When TiWMo2Si8 in P4/mmm is calculated with r2SCAN, the unit cell volume is 162.2 Å³ and the number of formula units Z is 1.